CsScS2 (P63/mmc, No. 194), at 1.5 gigapascals
functional: r²SCAN+D3(BJ)-ATM
static dielectric constant: 12.8